Computed values

At the DFT (r2SCAN) level, MnPt2Al8 (space group Immm) shows a volume of the conventional unit cell of 334.4 Å³ and a number of formula units Z of 2. According to BLYP, Cd₂SnO₄ (space group No. 227) has a volume of the conventional unit cell (Z = 8) of 853.1 Å³ and a volume per atom of 15.23 Å³. According to DFT-PBEsol, RbNbF₃ (space group No. 221) (remark: doubtful: the cells may be in different spin or electronic states, so their differences needn't come from the stated change) has a volume of the conventional unit cell (Z = 1) of 78.74 Å³. According to vdW-DF3-opt2, Al5P4Sb (space group I-4m2) has a volume of the conventional unit cell of 444.3 Å³ and a number of atoms in the cell of 20. According to PET-MAD-S 1.6 (machine-learned potential), Ta₂N (space group No. 162) has a volume of the conventional unit cell (9 atoms) of 120.1 Å³ and a volume per atom of 13.35 Å³. At the r²SCAN+rVV10 level, Rb₁₂GaGe₄NbS₁₈ (space group No. 8) shows a volume of the conventional unit cell of 2185 Å³ and a number of formula units Z of 2. At the HSEsol level, BaSrPt₂Ge₆ (space group No. 38) shows a volume of the conventional unit cell of 408.7 Å³ and a number of formula units Z of 2. According to r²SCAN+U, NaCaVF5 (space group Cc) has a volume of the conventional unit cell of 432.0 Å³ and a number of formula units Z of 4. According to r²SCAN+U, A-site-ordered perovskite NdCu₃Fe₄O₁₂ has a volume of the conventional unit cell of 406.0 Å³, a number of atoms in the cell of 40 and a volume per atom of 10.15 Å³. At the SevenNet-l3i5 (machine-learned potential) level, HfNbTa₄Si₁₂ (space group No. 23) shows a volume of the conventional unit cell of 536.9 Å³, a number of atoms in the cell of 36 and a volume per atom of 14.91 Å³. According to DFT-PBEsol, LaCu₆Ag₆ (space group No. 71) has a volume of the conventional unit cell of 403.5 Å³, a number of formula units Z of 2 and a volume per atom of 15.52 Å³. According to EAM (force field), Co₄Pt₃Pd (space group No. 47) has a volume of the conventional unit cell (Z = 1) of 103.3 Å³.